Calculated properties

r2SCAN gives Cu1 Mg2 Pd4 Sb1 (R-3m) (remark: metallic, and in good metals electrons carry most of the heat) a K/μ of 4.48, a speed of sound (longitudinal) of 4.33 km s⁻¹, a speed of sound (transverse waves) of 1.79 km s⁻¹, an average speed of sound of 2.03 km s⁻¹, a ΘD of 242 K and a minimum lattice contribution to the thermal conductivity of 0.70 W/(m·K). r²SCAN+rVV10 gives Si2C2H3Cl5 (P-1) a K/μ of 1.87, a speed of sound (longitudinal) of 3.01 km s⁻¹, a speed of sound (transverse waves) of 1.68 km s⁻¹, an average speed of sound of 1.87 km s⁻¹, a ΘD of 211 K and a minimum lattice contribution to the thermal conductivity of 0.51 W/(m·K). r2SCAN predicts that As3 Cu2 Mg3 O12 (C2/c) has a K/μ of 2.35, a speed of sound (longitudinal) of 6.54 km s⁻¹, a speed of sound (transverse waves) of 3.41 km s⁻¹, an average speed of sound of 3.82 km s⁻¹, a ΘD of 498 K and a minimum lattice contribution to the thermal conductivity of 1.4 W/(m·K). r²SCAN+rVV10 predicts that Ag1 In1 Te3 Zr1 (P21/m) has a K/μ of 1.91, a speed of sound (longitudinal) of 2.89 km s⁻¹, a speed of sound (transverse waves) of 1.60 km s⁻¹, an average speed of sound of 1.78 km s⁻¹, a ΘD of 173 K and a minimum lattice contribution to the thermal conductivity of 0.36 W/(m·K). r2SCAN gives ordered Ti2Ga0.5Al0.5 (C2/m) (remark: metallic, and in good metals electrons carry most of the heat) a K/μ of 1.82, a speed of sound (longitudinal) of 6.60 km s⁻¹, a speed of sound (transverse waves) of 3.72 km s⁻¹, an average speed of sound of 4.13 km s⁻¹, a ΘD of 486 K and a minimum lattice contribution to the thermal conductivity of 1.2 W/(m·K). r²SCAN+rVV10 gives 1T-PtSe2 a K/μ of 1.50, a speed of sound (longitudinal) of 3.05 km s⁻¹, a speed of sound (transverse waves) of 1.81 km s⁻¹, an average speed of sound of 2.00 km s⁻¹, a ΘD of 216 K and a minimum lattice contribution to the thermal conductivity of 0.49 W/(m·K). r2SCAN predicts that Mg2PtAu (P4/mmm) (remark: metallic, and in good metals electrons carry most of the heat) has a K/μ of 3.17, a speed of sound (longitudinal) of 3.78 km s⁻¹, a speed of sound (transverse waves) of 1.78 km s⁻¹, an average speed of sound of 2.00 km s⁻¹, a ΘD of 234 K and a minimum lattice contribution to the thermal conductivity of 0.63 W/(m·K). r2SCAN predicts that Ca1 Si1 Sr1 (P4/nmm) has a K/μ of 1.52, a speed of sound (longitudinal) of 5.02 km s⁻¹, a speed of sound (transverse waves) of 2.97 km s⁻¹, an average speed of sound of 3.29 km s⁻¹, a ΘD of 304 K and a minimum lattice contribution to the thermal conductivity of 0.59 W/(m·K). r2SCAN gives Cl1 Mo1 S1 (F-43m) a K/μ of 1.63, a speed of sound (longitudinal) of 5.03 km s⁻¹, a speed of sound (transverse waves) of 2.92 km s⁻¹, an average speed of sound of 3.24 km s⁻¹, a ΘD of 360 K and a minimum lattice contribution to the thermal conductivity of 0.84 W/(m·K). r2SCAN gives Co5 Ir1 (P-62m) (remark: metallic, and in good metals electrons carry most of the heat) a K/μ of 2.43, a speed of sound (longitudinal) of 5.67 km s⁻¹, a speed of sound (transverse waves) of 2.92 km s⁻¹, an average speed of sound of 3.27 km s⁻¹, a ΘD of 432 K and a minimum lattice contribution to the thermal conductivity of 1.3 W/(m·K). r2SCAN predicts that SrCa2Au4 (Immm) (remark: metallic, and in good metals electrons carry most of the heat) has a K/μ of 2.63, a speed of sound (longitudinal) of 3.06 km s⁻¹, a speed of sound (transverse waves) of 1.54 km s⁻¹, an average speed of sound of 1.73 km s⁻¹, a ΘD of 174 K and a minimum lattice contribution to the thermal conductivity of 0.39 W/(m·K). r2SCAN predicts that L21 Fe2TaAl has a K/μ of 1.48, a speed of sound (longitudinal) of 6.58 km s⁻¹, a speed of sound (transverse waves) of 3.92 km s⁻¹, an average speed of sound of 4.34 km s⁻¹, a ΘD of 556 K and a minimum lattice contribution to the thermal conductivity of 1.5 W/(m·K). r²SCAN+rVV10 predicts that O8 Re2 Sr1 (P-3m1) has a K/μ of 2.58, a speed of sound (longitudinal) of 2.82 km s⁻¹, a speed of sound (transverse waves) of 1.43 km s⁻¹, an average speed of sound of 1.60 km s⁻¹, a ΘD of 187 K and a minimum lattice contribution to the thermal conductivity of 0.49 W/(m·K). r2SCAN gives Ag1 P2 Pd7 (I4/mmm) (remark: metallic, and in good metals electrons carry most of the heat) a K/μ of 3.73, a speed of sound (longitudinal) of 4.73 km s⁻¹, a speed of sound (transverse waves) of 2.10 km s⁻¹, an average speed of sound of 2.37 km s⁻¹, a ΘD of 285 K and a minimum lattice contribution to the thermal conductivity of 0.81 W/(m·K). r²SCAN+U predicts that H3 La3 O8 V1 (P21/m) has a K/μ of 2.29, a speed of sound (longitudinal) of 5.34 km s⁻¹, a speed of sound (transverse waves) of 2.80 km s⁻¹, an average speed of sound of 3.14 km s⁻¹, a ΘD of 402 K and a minimum lattice contribution to the thermal conductivity of 1.1 W/(m·K). r²SCAN+rVV10 gives C10H22N4O10 (C2) a K/μ of 4.13, a speed of sound (longitudinal) of 5.15 km s⁻¹, a speed of sound (transverse waves) of 2.20 km s⁻¹, an average speed of sound of 2.49 km s⁻¹, a ΘD of 364 K and a minimum lattice contribution to the thermal conductivity of 1.3 W/(m·K).